First-principles data

1. NiPt2Ag3Bi6 (R-3): PET-OMat-S (machine-learned potential) volume of the unit cell (hexagonal axes) 887.7 Å³, number of atoms in the cell 36, volume per atom 24.66 Å³
2. Zr3Ni3Sb4 (I-43d): DFT-r2SCAN unit cell volume (40 atoms) 752.0 Å³